Computed values

monoclinic Hf₂TeSe₃ (Cm)
functional: HSEsol
remark: doubtful: it includes the strain energy of another functional's geometry
energy of mixing from HfSe2 and HfTe2 in the P-3m1 structure: 6.081 meV/atom